Computed values

SevenNet-0 (machine-learned potential) gives hexagonal CaAgBi [P63/mmc] (remark: doubtful: it relaxed to a cell whose proportions differ from the given one's by over 8%) a unit cell volume (6 atoms) of 163.1 Å³.
r²SCAN predicts that rhombohedral MgZn2TeO6 [R3] has a unit cell volume (hexagonal axes) of 319.2 Å³ and a number of atoms in the cell of 30.
non-SCC DFTB (tight binding) gives β-cristobalite silicon dioxide [I-42d] a unit cell volume (Z = 4) of 169.0 Å³ and a volume per atom of 14.08 Å³.
r2SCAN+rVV10 predicts that Rb5PdO2Te [P4/mmm] has a unit cell volume (Z = 1) of 295.7 Å³.